Formula, Space group, Theory, Δn at 589 nm (for hν < direct Eg), Index of refraction at λ = 589 nm (if hν is below the direct bandgap)
AgPN₂, #122, "r²SCAN with independent particles and HSE06's gap, at 589 nm", 0.041, 2.30